We ran r2SCAN with spin–orbit coupling on C₄H₁₁NO₃S (space group P2₁/c, No. 14) and found that its spin-splitting energy ΔE (VB) is 0.00 meV, its coefficient α of the SOC-induced valence-band spin splitting is 0.00 eV Å, its spin splitting ΔCB is 0.00 meV and its conduction-band spin-splitting coefficient α is 0.00 eV Å.